First-principles data

HgPb4Se4Te in I4mm
functional: DFT (PBEsol)
conventional cell volume: 568.6 Å³
number of formula units Z: 2

HfZr2GeO8 in Amm2
functional: SevenNet-l3i5 (machine-learned potential)
cell volume V: 275.3 Å³
number of atoms in the cell: 24

MgLa2P2 in #127
functional: DFT (r2SCAN)
conventional cell volume (Z = 2): 244.3 Å³

Au4InSn in #5
functional: DFT (PBE)
remark: doubtful: this method may have relaxed the cell to another structure than the given one
unit-cell volume: 259.8 Å³
number of atoms in the cell: 12

rhombohedral BiI3 in R-3
functional: HSE06+D3
volume of the conventional unit cell (hexagonal axes): 966.2 Å³
number of formula units Z: 6

PbCd4S5 in #12
functional: SevenNet-l3i5 (machine-learned potential)
volume of the conventional unit cell (Z = 2): 440.7 Å³

CsKI2O6 in Pm
functional: MACE-MPA-0+D3(BJ) (machine-learned potential)
unit cell volume: 193.5 Å³
number of formula units Z: 1

TiWS2Te2 in #156
functional: rVV10
cell volume (6 atoms): 138.8 Å³
volume per atom: 23.13 Å³

Th2Ir2Pt4Ga in #12
functional: DFT (r2SCAN)
cell volume V (Z = 2): 334.1 Å³
volume per atom: 18.56 Å³

Ti2VCN2 in #164
functional: DFT (PBE)
remark: doubtful
cell volume V (Z = 1): 56.85 Å³

BeAl2O4 in #186
functional: DFT (r2SCAN)
conventional cell volume: 227.4 Å³
number of atoms in the cell: 28

Ni3Hf7S14 in #147
functional: DFT (PBEsol)
volume of the conventional unit cell (Z = 1): 436.8 Å³

Sn2GeSiO8 in #65
functional: r²SCAN+rVV10
volume of the unit cell (24 atoms): 244.4 Å³

C13H8Br2O in Ccc2
functional: r²SCAN+rVV10
unit cell volume: 1114 Å³
number of formula units Z: 4

NiAuSn4 in #123
functional: SevenNet-l3i5 (machine-learned potential)
unit-cell volume (6 atoms): 142.0 Å³

tetragonal GeS2 in #122
functional: DFT (PBEsol)
unit-cell volume (Z = 4): 280.5 Å³
volume per atom: 23.38 Å³

RbLaAu2Hg2 in #164
functional: DFT (r2SCAN)
volume of the conventional unit cell (6 atoms): 179.7 Å³

Cd2STe in #160
functional: DFT (PBE)
conventional cell volume (hexagonal axes): 377.2 Å³
number of formula units Z: 3

Nb2BN in #63
functional: DFT (PBEsol)
cell volume V: 173.4 Å³
number of formula units Z: 4

Cu2ZnSnSe4 in #121
functional: PET-OMAD-S+D3(BJ) (machine-learned potential)
unit cell volume: 349.7 Å³
number of atoms in the cell: 16
volume per atom: 21.86 Å³

BeCd2ZnTe4 in #82
functional: DFT (PBEsol)
unit cell volume: 464.7 Å³
number of atoms in the cell: 16

Ti3P4 in #62
functional: r²SCAN+SOC
unit cell volume: 455.4 Å³
number of formula units Z: 4

kiddcreekite (Cu6SnWS8)
functional: PET-MAD-S 1.6 (machine-learned potential)
unit-cell volume: 1260 Å³
number of atoms in the cell: 64

V3Al in Pm-3m
functional: DFT (r2SCAN)
unit-cell volume (Z = 1): 55.20 Å³